First-principles data

At the derived from the RPA on formation and cohesion (on r²SCAN's orbitals) level, Sr₇Hf(BO₃)₆ (R3̄) shows a ΔEf per O atom (RPA) of -5.63 eV.